RuSn$_2$ (space group I4/mcm) / r²SCAN / rms displacement of Ru along c at 298 K 0.071 Å / r.m.s. amplitude of thermal vibration of Ru transverse to the c-axis at T = 298 K 0.092 Å / rms displacement of Sn along c at 298 K 0.088 Å / r.m.s. amplitude of thermal vibration of Sn transverse to the c-axis at T = 298 K 0.075 Å